With r²SCAN, we obtain for sodium metaborate (NaBO2) [Pnma, no. 62] a magnetic moment of 0.00 μB per formula unit.